Formula  Space group  Case  Method  Molecular H₂ adsorption energy (DFT, r2SCAN) [eV]
MgHf5N6  C2/m  (131) surface  r2SCAN meta-GGA  -0.13